cubic ReTbBa2O6 (Fm-3m, no. 225) / DFT-r2SCAN / magnitude of the Re spin magnetic moment with spin-orbit coupling, excluding 4f moments 0.85 μ_B